r2SCAN+rVV10 predicts that amorphous Si52Y37Al11 oxide (remark: a learned potential made the glass; this method failed its lab check; its conductivities tend to be low) has a thermal conductivity (Allen-Feldman, 100 K) of 0.407 W m-1 K-1, a thermal conductivity (Allen-Feldman, 150 K) of 0.545 W m-1 K-1, a thermal conductivity (Allen-Feldman, 200 K) of 0.637 W m-1 K-1, a thermal conductivity (Allen-Feldman, 250 K) of 0.703 W m-1 K-1, a thermal conductivity (Allen-Feldman, 400 K) of 0.815 W m-1 K-1 and a thermal conductivity (Allen-Feldman, 500 K) of 0.855 W m-1 K-1.

r2SCAN+rVV10 predicts that trichlorosulfonium tetrachloroaluminate (#7) has an energy above the convex hull of 0.0 meV atom⁻¹, a crystal binding energy relative to isolated atoms of 2.83 eV/atom and a density of 2.08 g/cc.

HSE06+D3 gives NbHfN3 (#148) a net magnetic moment μ of 0.0 Bohr magnetons per atom.

r2SCAN+U gives Cr3B7O13I (#219) a Cr 3d electron count per atom (filled states) of 4.4, an occupied Cr 3d band center relative to the valence band maximum of -2.01 eV, a B 2p electron count per atom (filled states) of 1.1, an occupied B 2p band center relative to the valence band maximum of -8.50 eV, an O 2p electron count per atom (filled states) of 4.9 and an occupied O 2p band center relative to the valence band maximum of -6.36 eV.

r2SCAN+rVV10 predicts that TaBaNa5P4 (#9) has an average volume of sodium atoms by Bader partitioning of 10.9 Å³, an average volume of barium atoms by Bader partitioning of 27.8 Å³, an average volume of tantalum atoms by Bader partitioning of 16.3 Å³ and an average volume of phosphorus atoms by Bader partitioning of 45.5 Å³.

r2SCAN shifted to the HSE06 gap predicts that TlPbAs3S6 (Fdd2) has a RI (long-wavelength limit) of 2.80, a clamped-ion dielectric permittivity ε(∞) of 7.82, a 589 nm refractive index of 3.12, a birefringence in the long-wavelength limit of 0.199, a birefringence Δn at 589 nm of 0.274 and a direct-transition absorption onset at α = 1 × 10⁴ cm⁻¹ of 2.50 eV.

SevenNet-l3i5 (machine-learned potential) predicts that LuAl2GaN4 (Cmmm) has a lowest zone-centre optic mode frequency (negative when imaginary) of 89.74 1/cm.

r2SCAN+U predicts that MoCr2NaF8 (#12) has an avg. spin mag. moment per Cr (own + induced) of 4 μ_B and an avg. spin mag. moment per Mo (own + induced) of 3 μ_B.

DFT (PBEsol) predicts that Pb5GaMn6Zr (#187) (remark: not the ground state) has an atomic volume of 17 Å3/atom.

r2SCAN meta-GGA gives the (110) surface of HgTl (Pm-3m) (10.6 Å film) a surface energy per unit area of 0.3 J/m^2.

r2SCAN meta-GGA predicts that LaMg9Ga3 (C2/m) has a second-order elastic constant C46 of -1.1 GPa.

SCAN gives Cd2SiGeO6 (#146) (remark: doubtful: it includes the strain energy of another functional's geometry) an excess enthalpy over a mechanical mixture of R-3 CdSiO3 and R-3 CdGeO3 of 5.161 meV atom⁻¹.